Simulation summary

crystal  space group  functional  result
Ti₈CN₃  C222, no. 21  DFT-PBEsol  unit cell volume (24 atoms) 300.1 Å³
Na₃Al(HPO₄)(PO₄)(OH)  C2/m, no. 12  DFT (r2SCAN)  unit cell volume 748.0 Å³; number of atoms in the cell 68
Ni₂GeSi  Pmm2, no. 25  DFT-PBEsol  volume of the unit cell 48.28 Å³; number of formula units Z 1
Hf₃Re₃B₂As  P-6, no. 174  DFT (r2SCAN)  volume of the unit cell (Z = 1) 128.7 Å³; volume per atom 14.30 Å³